Computed values

PBEsol, on the structure from r²SCAN, of the electrons alone gives PaBiO<sub>4</sub> (I4<sub>1</sub>/amd) an index of refraction (GGA-PBEsol) of 2.660 and a Δn (PBEsol) of 0.054. PBEsol, on the structure from r²SCAN, of the electrons alone, at long wavelengths predicts that ordered Na<sub>0.4</sub>Li<sub>0.6</sub>N<sub>3</sub> (C2/m) has an index of refraction (GGA-PBEsol) of 1.637 and a Δn (PBEsol) of 0.497.